Simulation summary

DFT-HSE06 predicts that ZrPtSn (space group F-43m) has a calculated minimum direct band gap of 2.15 eV, a calculated energy gap including spin-orbit interaction of 1.18 eV and a calculated minimum vertical band gap in the presence of SOC of 2.19 eV.
DFT-r2SCAN predicts that Sr5Ir2Zn5 (space group C2/m) has a density of states at the Fermi energy including spin-orbit interaction of 0.51 per eV per atom.
DFT-r2SCAN predicts that SrY7 (space group Fm-3m) has a logarithmic derivative of the magnetic moment with respect to volume of 1.08 and a bulk modulus of elasticity of 33.4 GPa.
r2SCAN+U gives Mg2FeO4 (space group Cmmm) (at 600 K) an upper cut-off frequency enclosing 50% of the integrated spectral thermal conductivity κ(ω) for 100 nm grains of 198 cm-1 and an upper cut-off frequency enclosing 90% of the integrated spectral thermal conductivity κ(ω) for 100 nm grains of 461 cm-1.